{"compound": "O7Y2Zr2", "space_group": "P21, No. 4", "method": "r²SCAN", "m_h* (3° from a*) [mₑ]": 21, "m*_h,b [mₑ]": 23, "hole effective mass m_h* at 3° from [001] [mₑ]": 44}
{"compound": "tetragonal Si3Ge (112) [diamond structure (110)]/rhombohedral ZnSnF6 (01-12) stack", "method": "r²SCAN+rVV10", "interface separation energy [J m-2]": 0.842, "minimum distance across the interface d_min [Å]": 1.75, "interface dipole potential step ΔV [eV]": -1.39}
{"compound": "fluorite CdF2", "space_group": "Fm-3m", "measured": "cohesive energy 3.32 eV per atom (heats of formation)", "method": "AFQMC on cohesion (with the RPA's size correction)", "auxiliary-field QMC cohesive energy E_coh [eV/atom]": 3.433, "correlation fraction of the cohesive energy (E_coh^corr/E_coh) [%]": 32}
{"compound": "GaPdY2", "space_group": "P4/mmm, No. 123", "method": "r²SCAN", "Ga 4p orbital occupancy per atom": 2.3, "barycentre of the filled part of the Ga 4p band referenced to the Fermi energy [eV]": -2.02}
{"compound": "B2O25S6Zn4", "space_group": "P-3, No. 147", "method": "r²SCAN", "remark": "without LO-TO splitting", "top zone-centre optical mode [cm^-1]": 1444}
{"compound": "monoclinic NbAs2 (001)/CuAu-I-type MnPt (101) stack", "method": "r²SCAN+rVV10", "interface separation energy [J m-2]": 2.91, "minimum distance across the interface d_min [Å]": 2.54, "work function difference (NbAs2 minus MnPt) [eV]": -1.00}
{"compound": "Lu3Os4Si13", "space_group": "Pm-3n, No. 223", "method": "r²SCAN", "electronic density of states N(E_F) with SO coupling [per eV per atom]": 0.26, "binding energy per atom relative to free atoms (SOC included) [eV/atom]": 5.63}
{"compound": "CsAgSe", "space_group": "Cmcm", "method": "r²SCAN+rVV10", "hole effective mass along c [mₑ]": 0.66, "hole effective mass along a [mₑ]": 1.2}
{"compound": "GeNi2Rh2Si", "space_group": "P4mm, No. 99", "method": "r²SCAN", "Im ε_inter at ħω = 0.5 eV": 47, "Im ε_inter at ħω = 0.75 eV": 40, "Im ε_inter at ħω = 1 eV": 28, "Im ε_inter at ħω = 1.25 eV": 21, "Im ε_inter at ħω = 1.5 eV": 18, "Im ε_inter at ħω = 2 eV": 18}
{"compound": "MgZnSn", "space_group": "P63mc", "method": "r²SCAN", "average interband contribution to Im(ε) in the 800–2500 nm range": 19}
{"compound": "ZrNb2B4", "space_group": "Immm", "method": "r²SCAN", "ΔH_f [eV/atom]": -0.92}
{"compound": "Cu2InGaTe2Se2", "space_group": "C2", "method": "GW (G₀W₀@r²SCAN)", "Z(VBM)": 0.69, "quasi-particle pole strength at the conduction band bottom": 0.74}
{"compound": "RuV3S6", "space_group": "P-1", "method": "r²SCAN", "g(E_F) [per eV per atom]": 0.30}
{"compound": "TaxV1−xSi2 (x = 0.5)", "space_group": "P6222, No. 180", "system": "statistically disordered mixed crystal", "method": "r²SCAN", "mean atomic volume [A^3/atom]": 13.5}
{"compound": "BrClPt2", "space_group": "R3m, No. 160", "method": "r²SCAN+rVV10", "magnitude of C_Q(Cl) [MHz]": 6.72, "highest nuclear quadrupole resonance frequency of chlorine [MHz]": 3.36}
{"compound": "Br6FrTl5", "space_group": "C2/m, No. 12", "method": "r²SCAN+rVV10", "Tl 6s orbital occupancy per atom": 2.0, "occupied Tl 6s band center relative to the valence band maximum [eV]": -3.74, "Tl 6p orbital occupancy per atom": 0.8, "Br 4p orbital occupancy per atom": 5.4, "occupied Br 4p band center relative to the valence band maximum [eV]": -1.72}
{"compound": "C10H14B2Cl4MnN2O4", "space_group": "P-1, No. 2", "method": "r²SCAN+rVV10", "distance to the convex hull [meV/atom]": 183, "cohesive energy of the solid [eV/atom]": 4.77, "density [g/cc]": 1.88}
{"compound": "CuFeHf2", "space_group": "Fm-3m, No. 225", "method": "TASK", "DOS within ~0.4 eV of E_F [states/eV per atom]": 0.745, "spin polarization around the Fermi energy [%]": -31.92, "maximum atom-resolved spin moment [μB]": 2.146}
{"compound": "F6LiRb2Ru", "space_group": "Fm-3m, No. 225", "method": "r²SCAN", "magnitude of C_Q(Li) [MHz]": 0.052, "highest nuclear quadrupole resonance frequency of lithium [MHz]": 0.026, "electric field gradient V_zz at Ru [×10²¹ V/m²]": -23.4, "η_Q(Ru)": 0.00, "magnitude of C_Q(Ru) [MHz]": 261, "highest nuclear quadrupole resonance frequency of ruthenium [MHz]": 78.2}
{"compound": "C32Hf24Mo8N", "space_group": "P1, No. 1", "system": "without spin polarization", "method": "r²SCAN", "density [g/cc]": 11.69, "cohesive energy of the solid [eV/atom]": 7.64, "density of states at the Fermi level [per eV per atom]": 0.207}
{"compound": "MoSSe3W", "space_group": "P-6m2, No. 187", "method": "r²SCAN+rVV10", "remark": "without LO-TO splitting", "top zone-centre optical mode [cm^-1]": 423}
{"compound": "Ga3N5Ti2", "space_group": "Imm2, No. 44", "method": "PBEsol", "DOS within ~0.2 eV of E_F [states/eV per atom]": 0.358, "shear modulus (VRH average) [GPa]": 77.42, "isotropic Young's modulus in the Voigt–Reuss–Hill (VRH) scheme [GPa]": 204.4, "Voigt-Reuss-Hill Poisson ratio ν_VRH": 0.320, "polycrystalline longitudinal sound velocity [km s⁻¹]": 7.391, "transverse sound velocity v_t of the polycrystalline aggregate [km s⁻¹]": 3.803}
{"compound": "Ag2Ca", "space_group": "Imma, No. 74", "method": "r²SCAN", "hyperbolic bandwidth [eV]": 0.00, "average interband contribution to Im(ε) in the 800–2500 nm range": 25}
{"compound": "tetragonal Hf2Si (001)/cubic BaSe (100) stack", "method": "r²SCAN+rVV10", "minimum distance across the interface d_min [Å]": 2.78, "interface dipole potential step ΔV [eV]": 2.13}